Simulation summary

* CaZn<sub>10</sub>In (Pmmm, No. 47): r2SCAN states at the Fermi level 0.30 per eV per atom
* CuPSe (Pnma, No. 62): r2SCAN states at the Fermi level 0.18 per eV per atom